a-Si0.65Y0.35O0.97N0.57 by HSE06 (remark: a learned potential made the glass) => computed band gap including tail states 4.567 eV
a-SiO2-Sc2O3-Y2O3 (molar ratio 89.5:6.1:4.4) by HSE06 (remark: a learned potential made the glass) => computed band gap including tail states 6.005 eV